[HSE06+D3] monoclinic benzene (C₆H₆), +3% biaxial strain in the (001) plane, other dimensions held: nearest-neighbor distance averaged over all atoms = 1.084 Å, shortest bond length from C to its first coordination sphere = 1.083 Å, first-shell C bond distance (max.) = 1.084 Å